formula, space group, functional, result
Ba2InTiSe5, Cmc21, r2SCAN+rVV10, elastic tensor component C11 89.5 GPa; elastic tensor component C12 24.6 GPa; elastic tensor component C13 33.4 GPa; elastic tensor component C22 61.3 GPa; elastic tensor component C23 28.0 GPa; elastic tensor component C33 68.8 GPa
NdBO3, P-1, r²SCAN, elastic tensor component C24 -10.3 GPa; elastic tensor component C25 -17.1 GPa; elastic tensor component C26 -52.5 GPa; elastic tensor component C34 -40.7 GPa; elastic tensor component C35 -50.8 GPa; elastic tensor component C36 -8.5 GPa
Mg2Ir, "Cmcm, no. 63", r²SCAN, elastic tensor component C44 38.7 GPa; elastic tensor component C55 64.6 GPa; elastic tensor component C66 69.8 GPa
Ca3Ni2Sn4, "C2/m, no. 12", r²SCAN, elastic tensor component C11 84.0 GPa; elastic tensor component C12 47.6 GPa; elastic tensor component C13 36.8 GPa; elastic tensor component C22 124 GPa; elastic tensor component C23 26.8 GPa; elastic tensor component C33 101 GPa
BaAs2, Pc, r2SCAN+rVV10, elastic tensor component C44 22.1 GPa; elastic tensor component C55 24.5 GPa; elastic tensor component C66 17.8 GPa; elastic tensor component C15 -5.0 GPa; elastic tensor component C25 1.6 GPa; elastic tensor component C35 -1.5 GPa
RbGeTaS5, "P-1, no. 2", r2SCAN+rVV10, elastic tensor component C45 -0.1 GPa; elastic tensor component C46 0.2 GPa; elastic tensor component C56 -2.0 GPa
GdScO3, R-3, r²SCAN, elastic tensor component C11 276 GPa; elastic tensor component C12 142 GPa; elastic tensor component C13 102 GPa; elastic tensor component C33 209 GPa; elastic tensor component C44 68.0 GPa; elastic tensor component C14 8.1 GPa
CaNiSnO(PO4)2, Pnma, r2SCAN+U, elastic tensor component C44 28.3 GPa; elastic tensor component C55 43.2 GPa; elastic tensor component C66 57.3 GPa